Computed values

r²SCAN predicts that Ca2Pt3GeSi4 in P-4m2 has a real part ε1 of the complex permittivity for 633 nm light of -5.0 and an ε2 at 633 nm of 16.